{"compound": "rhombohedral Cs2KNpCl6", "space_group": "R-3m", "method": "r2SCAN+U", "net magnetic moment μ [Bohr magnetons per atom]": 0.4}
{"compound": "La3InSe6", "space_group": "Cmc21", "method": "r2SCAN+rVV10", "net magnetic moment μ [Bohr magnetons per atom]": 0.0}
{"compound": "monoclinic Rb2Lu2Ti3O10", "space_group": "P2_1/c", "method": "r²SCAN", "net magnetic moment μ [Bohr magnetons per atom]": 0.0}
{"compound": "Mg2Si2As3P", "space_group": "C2", "method": "r²SCAN", "net magnetic moment μ [Bohr magnetons per atom]": 0.0}